Simulation summary

With r2SCAN+rVV10, we obtain for C9H6O2 (No. 2) a 44 component of the elastic stiffness tensor in Voigt notation of 13.5 GPa, a 55 component of the elastic stiffness tensor in Voigt notation of 4.6 GPa, a 66 component of the elastic stiffness tensor in Voigt notation of 6.4 GPa, a 14 component of the elastic stiffness tensor in Voigt notation of 1.5 GPa, a 15 component of the elastic stiffness tensor in Voigt notation of -0.8 GPa and a 16 component of the elastic stiffness tensor in Voigt notation of 0.5 GPa.
Calculations on HfTi2Pt9 (No. 123) with r2SCAN meta-GGA yield a Hf 5d orbital occupancy per atom of 2.9, an occupied Hf 5d band centre relative to E_F of -4.51 eV, a Ti 3d orbital occupancy per atom of 2.7, an occupied Ti 3d band centre relative to E_F of -3.58 eV, a Pt 5d orbital occupancy per atom of 8.9 and an occupied Pt 5d band centre relative to E_F of -4.22 eV.